Crystal	Symmetry	Method	Result
Be$_{4}$CdSSe$_{4}$	Imm2	PBEsol	unit-cell volume 364.3 Å³; number of formula units Z 2
AgLaO$_{2}$	R$\bar{3}$m	PBE+SOC	unit-cell volume (hexagonal axes) 236.8 Å³; number of formula units Z 3
ZnLi7	Fm-3m	r2SCAN	unit-cell volume 586.9 Å³; number of atoms in the cell 32
D019 Fe3Ge	P63/mmc	r2SCAN	unit cell volume (8 atoms) 98.08 Å³